DFT results

r²SCAN gives triclinic mercury technetium fluoride (Hg₂TcF₆) (P1̄, No. 2) an energy above hull of 0.0 meV/atom, a cohesive energy of 3.37 eV/atom, a density of 6.99 g/cm³ and a formation energy with spin-orbit coupling of -1.976 eV/atom.
r²SCAN with HSE06 band edges predicts that Nb3Os on Si(111) (remark: this method failed its lab check) has an electron barrier of 0.23 eV and a hole barrier of 0.89 eV.
PET-MAD-S 1.6 (machine-learned potential) gives cubic InLuRbFrI₆ (F4̄3m, No. 216) a highest zone-centre vibration of the computed cell of 126.6 cm⁻¹.
r²SCAN predicts that trigonal La₂AgAu₆ intermetallic (P3̄m1, No. 164) has a resistivity times mean free path along worst axis of 19.9 ×10⁻¹⁶ Ω m².
r²SCAN+rVV10 with HSE06 band edges predicts that P21/m HfSe3(101) on Pbca ZnSb(100) has a valence offset (film less substrate) of -0.172 eV.
r²SCAN predicts that monoclinic Sc₅Sn₂ intermetallic (C2/c, No. 15) has a states at Fermi level with spin-orbit coupling of 0.82 per eV per atom.
r²SCAN+rVV10 predicts that triclinic C₁₄H₁₁ClF₃N (P1̄, No. 2) has a calculated least direct gap of 2.21 eV.
r²SCAN shifted to the HSE06 gap predicts that AcHgH2F8 (P-1) has a refractive index at long wavelengths of 1.73, an electronic permittivity of 2.98, a refractive index at 589 nm of 2.03, a birefringence at long wavelengths of 0.274, a birefringence at 589 nm of 0.512 and an onset of direct absorption at 1 per μm of 2.18 eV.
r²SCAN+D4 predicts that orthorhombic ordered CsK₀.₅Rb₀.₅As₃ (Fmm2, No. 42) (remark: doubtful) has an electron effective mass of 0.55 electron masses.
Boltzmann equation in r²SCAN predicts that orthorhombic niobium nickel selenide (Nb₂Ni₃Se₈) (Pbam, No. 55) has a share of the lattice thermal conductivity that is tunnelling between modes at 300 K by the Boltzmann equation in r2SCAN of 1.25 %, a ratio of the best direction's lattice thermal conductivity to the worst's at 300 K by the Boltzmann equation in r2SCAN of 7.07, a lattice thermal conductivity in its worst direction at 300 K by the Boltzmann equation in r2SCAN of 2.60 W/(m K), a mean width of the phonons, as a share of their frequency, at 300 K by the Boltzmann equation in r2SCAN of 0.67 % and a mean lattice thermal conductivity at 300 K by the Boltzmann equation in r2SCAN of 8.33 W/(m K).
r²SCAN+rVV10 gives rhombohedral Sn₂SbTe (R3̄m, No. 166) a volume of 29.7 Å³ per atom.
GGA-PBEsol predicts that the (0001) surface of Ir3Rh (P63/mmc) (11.0 Å film) has a surface energy of 2.65 J/m².